Task: estimate the rVV10 result for HfSTe (P3m1).
Answer: unit-cell volume (3 atoms) 80.92 Å³ and volume per atom 26.97 Å³

Q: What does PBEsol give for InGaAl2N4 (P-42m)?
A: The unit-cell volume is 95.44 Å³ and the number of formula units Z is 1.

Q: What does LDA give for Cs₂Hg₃S₄ (Ibam)?
A: The unit-cell volume is 980.6 Å³ and the number of atoms in the cell is 36.

Q: What does HSE06+D3 give for LaHCl₂ (R3m)?
A: The unit-cell volume (hexagonal axes) is 277.7 Å³ and the number of atoms in the cell is 12.